Calculated properties

Ru2O5 (C2/m, no. 12) was studied in r2SCAN, where its average electron effective mass equals 2.10 m₀.
orthorhombic AgCNS (Pnnm) (+2% biaxial strain in the (001) plane) was studied in r2SCAN, where its average electron effective mass equals 0.83 m₀.
BaAg2SnTeSe3 (P1, no. 1) was studied in r2SCAN+rVV10, where its average electron effective mass equals 0.47 m₀.
Within LDA, ordered LiSn0.5Ge0.5S2 (Cm, no. 8) ((100)-plane biaxial strain: -1.5%, cell clamped out of plane) is found to have an average electron effective mass of 0.43 m₀.
Within r2SCAN+rVV10, Tl2PtAs2S6 (P-3) is found to have an average electron effective mass of 0.82 m₀.
ordered Hg0.5Zn0.5O (R-3m, no. 166) was studied in HSE06 with spin-orbit coupling where it matters, over all directions, where its average electron effective mass equals 0.38 m₀.
Within r2SCAN, IrTlPbH6 (P3m1, no. 156) is found to have an average electron effective mass of 0.91 m₀.
Within r2SCAN+rVV10, MgB12H12 (magnesium dodecahydro-closo-dodecaborate) (Cc, no. 9) is found to have an average electron effective mass of 2.00 m₀.
Pb2Ti4O9F2 (C2/m, no. 12) was studied in r2SCAN, where its average electron effective mass equals 2.40 m₀.
ordered Mg0.4Cd0.4Hg0.2Te (R3m, no. 160) was studied in HSEsol+SOC, where its average electron effective mass equals 0.09 m₀.
Within LDA, LaTlSeTe (R3m) is found to have an average electron effective mass of 1.15 m₀.
Within r2SCAN, Tl2SrPbO6 (R3, no. 146) is found to have an average electron effective mass of 0.20 m₀.
Within vdW-DF2, C8H7NO2 (P2_1, no. 4) (remark: doubtful) is found to have an average electron effective mass of 3.98 m₀.
Within r2SCAN, Sr3MgPtO6 (R-3c, no. 167) is found to have an average electron effective mass of 8.00 m₀.
half-Heusler TiRhSb (F-43m, no. 216) was studied in r2SCAN, where its average electron effective mass equals 0.65 m₀.
Within r2SCAN+U, CuCoPdO4 (Imma, no. 74) is found to have an average electron effective mass of 0.91 m₀.
Pb4CdTeSe4 (I4/m, no. 87) was studied in mBJ, where its average electron effective mass equals 0.24 m₀.
Within r2SCAN+U, CsCeMo2O8 (P-3m1, no. 164) is found to have an average electron effective mass of 2.20 m₀.
NpO2Br2 (I4/mmm, no. 139) was studied in r2SCAN+rVV10, where its average electron effective mass equals 2.30 m₀.
Within r2SCAN, RaPuO4(OH)·H2O (P-1, no. 2) is found to have an average electron effective mass of 25.00 m₀.
Within r2SCAN+rVV10, C13H18N2OS (Cc) is found to have an average electron effective mass of 15.00 m₀.
Within r2SCAN+rVV10, K2CuNbSe4 (Fddd, no. 70) is found to have an average electron effective mass of 1.60 m₀.
Na3HCl2 (P-3m1, no. 164) was studied in r2SCAN, where its average electron effective mass equals 0.42 m₀.
Within r2SCAN+rVV10, PbBAsS4 (P21) is found to have an average electron effective mass of 0.55 m₀.